Compound & Space group & System & Functional & Remark & Calculated band gap [eV] & observed \\
\hline
SrZnAsF & P4/nmm & - & hybrid DFT (HSE06) & - & 1.5 & - \\
LaCd intermetallic & Cmcm, no. 63 & - & DFT (LDA) & - & 0.0 & - \\
CdInAsTe & R3m, no. 160 & - & hybrid DFT (HSE06) & - & 0.3 & - \\
barium lutetium bismuth oxide Ba$_2$LuBiO$_6$ & R-3, no. 148 & - & hybrid DFT (HSE06) & - & 3.4 & - \\
HTeO3 & Pna21 & - & hybrid DFT (HSE06) & - & 4.0 & - \\
post-perovskite CaPtO$_3$ & - & - & GW (G0W0@r2SCAN) & - & 3.0 & - \\
Sc31As10S30 & P-1 & - & r2SCAN+rVV10 & - & 0.0 & - \\
Al3GaO4 & P1 & +2.4% uniaxial strain along [001], other dimensions held & hybrid DFT (HSE06) & - & 3.3 & - \\
RaPb(BO3)2 & R-3 & - & hybrid DFT (HSE06) & - & 3.4 & - \\
In2TiSe3 & P21/m & on the lattice of In2ZrSe3 & r2SCANh & doubtful & 0.4 & - \\
antifluorite Mg$_2$Si & - & at the r²SCAN equilibrium geometry & CAM-B3LYP & - & 3.0 & band gap = 0.77 eV (cubic) \\
YIr2Ga2 & I4/mmm & - & PBEsol+U+SOC & - & 0.0 & - \\
Cd$_2$Mg$_6$S$_5$Te$_3$ & P3m1, no. 156 & (0001) in-plane biaxial strain of +1%, no out-of-plane cell relaxation & hybrid DFT (HSE06) & - & 1.4 & - \\
SiC & Pnnm, no. 58 & - & HSEsol & - & 3.1 & SiC (hexagonal, P63mc): band gap = 2.86 eV (single crystal, 300 K, indirect, optical absorption) \\
RuCoNi2Al6 & P3m1 & - & HSE12 & - & 0.0 & - \\
zirconium molybdenum nitride Zr$_2$MoN$_4$ & Pnma, no. 62 & - & hybrid DFT (HSE06) & - & 0.0 & - \\
Mg3TeO6 & R-3 & - & r2SCANh & - & 5.0 & - \\
TlCrSnTe4 & Pm & - & hybrid DFT (HSE06) & - & 0.0 & - \\
rubidium sodium mercury fluoride RbNaHgF$_6$ & P312, no. 149 & - & hybrid DFT (HSE06) & - & 2.6 & - \\
hafnium zirconium titanium oxide Hf$_2$ZrTiO$_8$ & Cmm2, no. 35 & biaxial ε$_∥$ = -1.2%, (001) plane & HSEsol & - & 4.4 & - \\
C$_{10}$H$_4$P$_2$S$_2$ & P2$_1$/c, no. 14 & - & HSE06+D3(BJ) & - & 0.0 & - \\
SnSi7 & P3m1 & -2.4% uniaxial strain along [1-100] & DFT-PBEsol & - & 0.0 & - \\
Sr$_2$Cu$_2$GaAlO$_7$ & Ima2, no. 46 & - & hybrid DFT (HSE06) & - & 3.6 & - \\
LaAuSeSO$_8$ & P3m1, no. 156 & - & DFT (r2SCAN) & - & 1.9 & - \\
silver cobalt palladium oxide AgCoPdO$_4$ & Imma, no. 74 & - & hybrid DFT (HSE06) & - & 1.4 & - \\
NiCu$_2$Au$_2$ intermetallic & C2/m, no. 12 & - & hybrid DFT (HSE06) & - & 0.0 & - \\
Cr$_6$Pt intermetallic & R-3, no. 148 & - & DFT (r2SCAN) & - & 0.0 & - \\
AgNiCl$_2$F$_3$ & C2/c, no. 15 & - & r2SCAN+U & - & 0.6 & - \\
Co$_3$Ir$_5$ intermetallic & Cmmm, no. 65 & - & DFT (r2SCAN) & - & 0.0 & - \\
ordered Ba$_{0.5}$Sr$_{0.5}$Sn$_2$ & F-43m, no. 216 & - & hybrid DFT (HSE06) & - & 0.0 & - \\
LiTiPdTl & F-43m & - & PBE0 & - & 1.4 & - \\
neodymium nickel boride Nd$_2$NiB$_{10}$ & Pbam, no. 55 & - & DFT (r2SCAN) & 4f levels left out & 0.0 & - \\